Simulation summary

perovskite GdGaO3(100)/C-type Ho2O3(110) / r2SCAN+rVV10 / interfacial work of separation 1.85 J/m^2 / closest atomic contact across the interface 2.19 Å / interface dipole potential step ΔV 0.89 eV
monoclinic Ti2Mo4Sn3C3 (C2/c) / DFT-r2SCAN / V_zz(Ti) -0.75 ×10²¹ V/m² / quadrupole asymmetry parameter for titanium 0.94 / magnitude of e²qQ/h at the Ti site 4.45 MHz / position of the highest-frequency peak in the titanium NQR spectrum 0.862 MHz
a-Ge13Sb11Te76 / r2SCAN with HSE06's shift (remark: a learned potential made the glass; this method failed a lab check: Tauc gap, between like materials) / calculated optical gap E_opt from Tauc extrapolation 0.555 eV
Ca6SbAs2I3 (C2/m) / r2SCAN+rVV10 / As 4p PDOS per atom integrated over occupied states 5.0 / mean energy of the filled arsenic 4p states measured from the valence band edge -1.01 eV / I 5p PDOS per atom integrated over occupied states 5.7 / mean energy of the filled iodine 5p states measured from the valence band edge -3.87 eV
BaCu2Al3 (Cmcm) / DFT-r2SCAN / B_0 75 GPa
monoclinic AgTeCl (C2/m) / r2SCAN+rVV10 / ε_2 at 3 eV excluding the intraband (Drude) term 2.1 / ε_2 at 5 eV excluding the intraband (Drude) term 3.1
hexagonal LaNi3Al2 (P6/mmm) / DFT-r2SCAN / enthalpy of formation -0.51 eV per atom
amorphous Fe86Hf8C6 / DFT-r2SCAN (remark: a learned potential made the glass) / density ρ 8.44 g/cm3